Task: estimate the r²SCAN result for Fe3Ni3Rh2 in Pmmm.
Answer: optical dielectric constant (real part, 633 nm) -4.5 and ε2 at 633 nm 33

Task: estimate the r²SCAN+rVV10 result for thulium antimonide in Fm-3m.
Answer: mean Bader atomic volume of thulium 16.8 Å^3 and mean Bader atomic volume of antimony 39.5 Å^3

Task: estimate the r²SCAN result for Zr2Ta in Cm.
Answer: mean Bader atomic volume of zirconium 19.5 Å^3 and mean Bader atomic volume of tantalum 25.3 Å^3

Task: estimate the r²SCAN result for Hf4AuInN2 in P-6m2.
Answer: maximum ρλ over the transport axes 43.5 ×10⁻¹⁶ Ω m²

Q: What does r²SCAN give for V2Pd8Cu in C2/m?
A: The maximum ρλ over the transport axes is 17.4 ×10⁻¹⁶ Ω m² and the current spin polarization is -23 %.

Task: estimate the r²SCAN result for YCuGa in P63/mmc.
Answer: nearest-neighbour Cu–Ga distance 2.49 Å and nearest-neighbour Y–Cu distance 3.06 Å

Q: What does GGA-PBEsol give for TiSi2C3 in P3m1 (at 10 GPa) (remark: without LO-TO splitting)?
A: The highest-frequency Γ mode without LO–TO splitting is 916 cm-1.

Task: estimate the r²SCAN result for Pd3Bi in Pmmn.
Answer: ΔEf -0.24 eV/atom

Task: estimate the r²SCAN result for the (11-20) surface of germanium carbide in P-6m2 (8.0 Å film).
Answer: work function Φ 4.94 eV

Task: estimate the HSE result for ZrTeS in P63mc.
Answer: computed 1L band gap 0.43 eV

Task: estimate the PBEsol+DMFT at 600 K with a fixed double counting result for Co4Ni in I4/m (double counting: fixed, bands: pbesol, kelvin: 600).
Answer: proportion of states on the magnetic ions at the poorer edge of the DMFT band gap, defined as 0 if the gap is absent or set by a broad band 0.00 %

Q: What does GGA-PBEsol give for LiBr in P42/mnm?
A: The lowest zone-center optical phonon frequency (negative if imaginary) is 16.19 cm-1, the mean electronic dielectric constant ε∞ is 2.746, the n∞ (orientational average) is 1.657 and the Δn (ne − no) is -0.003.
As measured, LiBr (Fm-3m) has an electronic permittivity of 3.22 (square of refractive index). As measured, LiBr (cubic, Fm-3m) has a refractive index of 1.778 (single crystal, at 1000 nm, 298 K).